Crystal	Symmetry	Functional	Result
Y₂Au₄Zn₃In	P4̄m2	r2SCAN	unscreened Drude plasma energy 5.63 eV; lowest unscreened intraband plasma energy over electric-field directions 4.37 eV; energy of the lowest plasmon mode 10.38 eV; plasmonic figure of merit −ε′/ε″ at 633 nm 1.5; opaque-surface solar absorptance α_sol 29 %; visible light transmittance of a 10 nm film 46 %
Ca₂Pd₆ZnB	R3̄m	r2SCAN	unscreened Drude plasma energy 3.61 eV; lowest unscreened intraband plasma energy over electric-field directions 3.40 eV; plasmonic figure of merit −ε′/ε″ at 633 nm 0.11; opaque-surface solar absorptance α_sol 43 %; visible light transmittance of a 10 nm film 23 %; hyperbolic window width 0.00 eV
Ba2Ag4SbAs3	P-4m2	r2SCAN	unscreened Drude plasma energy 3.93 eV; lowest unscreened intraband plasma energy over electric-field directions 1.36 eV; energy of the lowest plasmon mode 1.80 eV; above-plasmon transparency window width 0.00 eV; opaque-surface solar absorptance α_sol 52 %; visible light transmittance of a 10 nm film 39 %
Mg2Pt2Ge	C2/c	r2SCAN	unscreened Drude plasma energy 4.65 eV; lowest unscreened intraband plasma energy over electric-field directions 3.48 eV; energy of the lowest plasmon mode 17.01 eV; plasmonic figure of merit −ε′/ε″ at 633 nm 0.16; opaque-surface solar absorptance α_sol 44 %; visible light transmittance of a 10 nm film 30 %
LaPt₃Sb	I4mm	r2SCAN	unscreened Drude plasma energy 3.56 eV; lowest unscreened intraband plasma energy over electric-field directions 3.49 eV; energy of the lowest plasmon mode 12.99 eV; opaque-surface solar absorptance α_sol 45 %; visible light transmittance of a 10 nm film 25 %; hyperbolic window width 0.00 eV
TaRhPt₄	C2/m	r2SCAN	unscreened Drude plasma energy 4.61 eV; lowest unscreened intraband plasma energy over electric-field directions 4.44 eV; plasmonic figure of merit −ε′/ε″ at 633 nm 0.12; opaque-surface solar absorptance α_sol 34 %; visible light transmittance of a 10 nm film 16 %; hyperbolic window width 0.00 eV
Sr₂Mg₃Rh₂	C2/m	r2SCAN	unscreened Drude plasma energy 3.79 eV; lowest unscreened intraband plasma energy over electric-field directions 3.36 eV; energy of the lowest plasmon mode 6.46 eV; plasmonic figure of merit −ε′/ε″ at 633 nm 0.50; opaque-surface solar absorptance α_sol 38 %; visible light transmittance of a 10 nm film 37 %
La2Rh2Al	Immm	r2SCAN	unscreened Drude plasma energy 3.48 eV; lowest unscreened intraband plasma energy over electric-field directions 2.56 eV; energy of the lowest plasmon mode 12.05 eV; opaque-surface solar absorptance α_sol 44 %; visible light transmittance of a 10 nm film 28 %; hyperbolic window width 0.00 eV